Computed values

[r2SCAN+U] NaFe16Ge7O32 in R3m: unit cell volume (hexagonal axes) = 1824 Å³, number of atoms in the cell = 168
[DFT (PBEsol)] K2NiF4-type Ba2RuO4 in I4/mmm: unit cell volume = 207.8 Å³, number of formula units Z = 2
[DFT (r2SCAN)] BiAsO4 in I41/a: unit cell volume = 305.0 Å³, number of atoms in the cell = 24
[r2SCAN+D3(BJ)] ZrSnPtS6 in P3m1: unit cell volume (Z = 1) = 192.4 Å³, volume per atom = 21.37 Å³
[r2SCAN+D3(BJ)] C5H4N2O3S2 in P-1: unit cell volume = 345.1 Å³, number of atoms in the cell = 32, volume per atom = 10.78 Å³
[r2SCANh] Sr2Sn3O8 in P63mc: unit cell volume = 399.6 Å³, number of atoms in the cell = 26
[DFT (PBEsol)] Bi3TiAl2O9 in P4/mmm: unit cell volume (15 atoms) = 167.4 Å³
[rev-vdW-DF2] Cs3Li2GeAs3 in C2/m: unit cell volume = 1053 Å³, number of atoms in the cell = 36, volume per atom = 29.26 Å³
[DFT (r2SCAN)] TaCo in Cmcm: unit cell volume = 332.9 Å³, number of atoms in the cell = 24
[rev-vdW-DF2] ZnSnCd2O4 in I4mm: unit cell volume = 247.7 Å³, number of formula units Z = 2
[SOGGA] Ga in Cmcm: unit cell volume = 70.20 Å³, number of atoms in the cell = 4
[DFT (PBEsol)] MgRh4Zn3 in R-3m: unit cell volume (hexagonal axes) = 322.9 Å³, number of formula units Z = 3, volume per atom = 13.46 Å³
[r2SCAN+U] MnFe4In5O15 in Cmcm: unit cell volume = 1179 Å³, number of atoms in the cell = 100
[DFT (r2SCAN)] LiSc2Ga in Fm-3m: unit cell volume = 305.8 Å³, number of formula units Z = 4
[DFT-LDA] RhZnAl4 in I41/amd: unit cell volume (Z = 4) = 395.9 Å³
[MACE-MPA-0 (machine-learned potential)] Cr2B in I4/mcm: unit cell volume (Z = 4) = 112.9 Å³